Hg4SiGe3 (R3m) was studied in PBEsol, where its unit cell volume (hexagonal axes, 24 atoms) equals 611.3 Å³.
Within r2SCAN, TbCoC (P42/mmc) is found to have a unit cell volume of 92.10 Å³ and a number of formula units Z of 2.
TiAg2Se3 (C2/m) was studied in r2SCAN, where its cell volume equals 534.2 Å³ and its number of formula units Z equals 4.
AuCa2O2Br (R-3m) was studied in vdW-DF3-opt2, where its cell volume (hexagonal axes) equals 353.0 Å³ and its number of formula units Z equals 3.
ZnAgSr (Imm2) was studied in PET-OMAD-S (machine-learned potential), where its volume of the unit cell (Z = 4) equals 283.8 Å³ and its volume per atom equals 23.65 Å³.
CdIn2SrCl6 (R3) was studied in HSE06, where its volume of the conventional unit cell (hexagonal axes, Z = 3) equals 940.6 Å³.
RhF3 (rhodium(III) fluoride) (R-3c) was studied in PBE, where its volume of the conventional unit cell (hexagonal axes) equals 297.8 Å³ and its number of formula units Z equals 6.
D4 silver antimony ditelluride was studied in r²SCAN+rVV10, where its unit cell volume equals 1777 Å³ and its number of atoms in the cell equals 64.
AgBiSeTe (R-3m) was studied in PBEsol, where its unit cell volume (hexagonal axes) equals 676.3 Å³ and its number of atoms in the cell equals 24.
Li5CN3 (Cm) was studied in r2SCAN, where its volume of the unit cell (18 atoms) equals 145.4 Å³.
Within PBEsol, Sc2PbSnO6 (P4/mmm) is found to have a volume of the conventional unit cell (10 atoms) of 139.9 Å³.
antifluorite dipotassium monoxide was studied in revPBE, where its cell volume V equals 288.6 Å³, its number of atoms in the cell equals 12 and its volume per atom equals 24.05 Å³.